Calculated properties

orthorhombic NbNiPd2 [Pmmn]
functional: DFT (r2SCAN)
Ni quadrupolar coupling constant CQ (absolute value): 21.3 MHz
highest nuclear quadrupole resonance frequency of nickel: 11.2 MHz
electric field gradient Vzz at Pd: -1.89 ×10²¹ V/m²
Pd quadrupolar asymmetry parameter ηQ: 0.52
Pd quadrupolar coupling constant CQ (absolute value): 30.2 MHz
highest nuclear quadrupole resonance frequency of palladium: 8.63 MHz